DFT results

r2SCAN meta-GGA run on ScCuSi (Pnma) finished: colour CIELAB (L*) = 76, colour CIELAB (a*) = -1, colour CIELAB (b*) = 5, colour CIELAB (C*) = 5
r²SCAN+rVV10 run on SrPd2Bi2 (C2/m) finished: colour CIELAB (L*) = 76, colour CIELAB (a*) = -4, colour CIELAB (b*) = 10, colour CIELAB (C*) = 11
r2SCAN meta-GGA run on Ag8ZnAl2 (C2/m) finished: colour CIELAB (L*) = 87, colour CIELAB (a*) = 4, colour CIELAB (b*) = 5, colour CIELAB (C*) = 7
r2SCAN meta-GGA run on CaAuIn4 (Cmcm) finished: colour CIELAB (L*) = 87, colour CIELAB (a*) = 2, colour CIELAB (b*) = -1, colour CIELAB (C*) = 2
r2SCAN meta-GGA run on La3Mo2N6 (I4/mmm) finished: colour CIELAB (L*) = 55, colour CIELAB (a*) = 0.00, colour CIELAB (b*) = -17, colour CIELAB (C*) = 17
r2SCAN meta-GGA run on ordered Ag3In0.8Ga0.2 (P4/mmm) finished: colour CIELAB (L*) = 94, colour CIELAB (a*) = -4, colour CIELAB (b*) = 12, colour CIELAB (C*) = 13
r2SCAN meta-GGA run on ScZrRh6 (P63/mmc) finished: colour CIELAB (L*) = 81, colour CIELAB (a*) = 4, colour CIELAB (b*) = 6, colour CIELAB (C*) = 8
r2SCAN meta-GGA run on Nb3Ni3Rh2 (Pmmm) finished: colour CIELAB (L*) = 84, colour CIELAB (a*) = -1, colour CIELAB (b*) = 1, colour CIELAB (C*) = 1
r²SCAN+rVV10 run on La7BiSb2N2 (I4/mmm) finished: colour CIELAB (L*) = 60, colour CIELAB (a*) = -2, colour CIELAB (b*) = -12, colour CIELAB (C*) = 12
r2SCAN meta-GGA run on Y3Hf3Rh9Si2 (P-62m) finished: colour CIELAB (L*) = 75, colour CIELAB (a*) = 5, colour CIELAB (b*) = 7, colour CIELAB (C*) = 9
r2SCAN meta-GGA run on HgTl2Pb2 (I4/mmm) finished: colour CIELAB (L*) = 90, colour CIELAB (a*) = 0.00, colour CIELAB (b*) = 1, colour CIELAB (C*) = 1
r2SCAN meta-GGA run on Y6ZnIn5 (Cmmm) finished: colour CIELAB (L*) = 81, colour CIELAB (a*) = 1, colour CIELAB (b*) = -1, colour CIELAB (C*) = 2
r²SCAN+rVV10 run on AuSn3Se4 (I4/mmm) finished: colour CIELAB (L*) = 83, colour CIELAB (a*) = 2, colour CIELAB (b*) = 1, colour CIELAB (C*) = 2
r2SCAN meta-GGA run on HfWB2 (Amm2) finished: colour CIELAB (L*) = 79, colour CIELAB (a*) = 0.00, colour CIELAB (b*) = 8, colour CIELAB (C*) = 8
r2SCAN meta-GGA run on YRu2RhGa4 (R-3m) finished: colour CIELAB (L*) = 78, colour CIELAB (a*) = -1, colour CIELAB (b*) = 5, colour CIELAB (C*) = 5
r2SCAN meta-GGA run on CaY2Mg6 (P6/mmm) finished: colour CIELAB (L*) = 82, colour CIELAB (a*) = 1, colour CIELAB (b*) = 1, colour CIELAB (C*) = 2
r2SCAN meta-GGA run on MgRu2Sn2 (P4/mbm) finished: colour CIELAB (L*) = 74, colour CIELAB (a*) = -1, colour CIELAB (b*) = 10, colour CIELAB (C*) = 10
r²SCAN+rVV10 run on La6As5Se (C2/m) finished: colour CIELAB (L*) = 63, colour CIELAB (a*) = 2, colour CIELAB (b*) = 2, colour CIELAB (C*) = 3
r2SCAN meta-GGA run on TiPdPt14 (P4/mmm) finished: colour CIELAB (L*) = 89, colour CIELAB (a*) = 0.00, colour CIELAB (b*) = 3, colour CIELAB (C*) = 3
r2SCAN meta-GGA run on Sc2CrGa3 (P63/mmc) finished: colour CIELAB (L*) = 76, colour CIELAB (a*) = 1, colour CIELAB (b*) = 1, colour CIELAB (C*) = 1
r2SCAN meta-GGA run on LiAcIr2Ga2 (P-3m1) finished: colour CIELAB (L*) = 84, colour CIELAB (a*) = 1, colour CIELAB (b*) = 3, colour CIELAB (C*) = 3
r2SCAN meta-GGA run on CaHg3 (P63/mmc) finished: colour CIELAB (L*) = 86, colour CIELAB (a*) = -4, colour CIELAB (b*) = -2, colour CIELAB (C*) = 4
r2SCAN meta-GGA run on ordered TaGa1.5Al0.5 (C2/m) finished: colour CIELAB (L*) = 78, colour CIELAB (a*) = 0.00, colour CIELAB (b*) = 1, colour CIELAB (C*) = 1
r2SCAN meta-GGA run on Hf3Mo2Zn (Cmmm) finished: colour CIELAB (L*) = 74, colour CIELAB (a*) = 6, colour CIELAB (b*) = 0.00, colour CIELAB (C*) = 6